Computed values

Crystal, Symmetry, Method, Ce site magnetic moment without the 4f moments on Pm [Bohr magnetons]
Pm₂CeTl₃S₆, #12, r²SCAN+rVV10, 0.99